First-principles data

1. Dy2Pd2Cd (P4/mbm): r2SCAN meta-GGA energy above the hull (EAH) 0.0 meV atom⁻¹, DOS at the Fermi level 0.66 per eV per atom, band-structure Sommerfeld coefficient γ_band 7.75 mJ/(mol K²), crystallographic density D_x 9.98 g/cc
2. monoclinic Mo2WVSe5Te3 (Pm), at 4.5 GPa: PBEsol+DMFT electronic heat capacity coefficient 11.82 mJ/(mol K²)